DFT results

- GaTi2B6 [R-3m, No. 166]: PET-OMat-S (machine-learned potential) atomic volume 8.8 Å3/atom
- RhPd5 [P4/mmm], -1% biaxial strain in the (100) plane: PET-OMat-S (machine-learned potential) (remark: without LO-TO splitting) highest optical phonon frequency at Γ 221 cm⁻¹
- PdCo4 [R-3m, No. 166]: EAM (force field) arithmetic mean of the Voigt and Reuss shear moduli 59.05 GPa, isotropic Young's modulus in the Voigt–Reuss–Hill (VRH) scheme 159.5 GPa, elastic tensor component C11 275.4 GPa, elastic tensor component C12 135.6 GPa, elastic tensor component C13 118.6 GPa, elastic tensor component C33 301.9 GPa
- RhY8Ge3Te4 [R-3m, No. 166]: r2SCAN+rVV10 atomic volume 27.1 Å3/atom
- ZnRuCoV [F-43m, No. 216]: r²SCAN interband contribution to ε_2 at 0.5 eV 45, interband contribution to ε_2 at 0.75 eV 37, interband contribution to ε_2 at 1 eV 36, interband contribution to ε_2 at 1.25 eV 41, interband contribution to ε_2 at 1.5 eV 39, interband contribution to ε_2 at 2 eV 48
- KPuVBr6 [P-31c]: r2SCAN+U+rVV10 energy above the convex hull 50 meV/atom, mass per unit volume 4.44 g/cm³, DFT+SOC formation energy -1.662 eV atom⁻¹
- LuPd (100) [Pm-3m] on a CaTa4O11 (11-22) [P6322] substrate: r2SCAN+rVV10 (remark: this method failed a lab check: work of separation) ideal work of separation 2.47 J m-2
- Nb2P3 [Cmcm, No. 63]: PBEsol computed band-gap energy 0.00 eV